Sc₃YAl₂N₆ (space group P3̄m1, no. 164) | GGA-PBEsol | volume of the unit cell 128.5 Å³ | number of formula units Z 1 | volume per atom 10.71 Å³
TiTaCu₂ (space group Fm3̄m, no. 225) | r²SCAN | cell volume V (16 atoms) 233.6 Å³
CuRhAl₃ (space group P3m1, no. 156) | PET-OMat-S (machine-learned potential) | cell volume V 76.68 Å³ | number of formula units Z 1 | volume per atom 15.34 Å³
tetragonal boropollucite CsSi₂BO₆ | r²SCAN | volume of the unit cell (160 atoms) 2205 Å³ | volume per atom 13.78 Å³
AuGa2 (space group Fm-3m) | GGA-PBEsol | volume of the conventional unit cell (12 atoms) 225.4 Å³
zinc-blende GaP (space group F4̄3m, no. 216) | PBEsol+D3(BJ) | conventional cell volume 159.1 Å³ | number of atoms in the cell 8 | volume per atom 19.89 Å³
CaMgTe2 (space group I41/amd) | r2SCAN+rVV10 | conventional cell volume 466.6 Å³ | number of atoms in the cell 16 | volume per atom 29.16 Å³
NdCu6O8Cl (space group Fm-3m) | r²SCAN | conventional cell volume (Z = 4) 798.1 Å³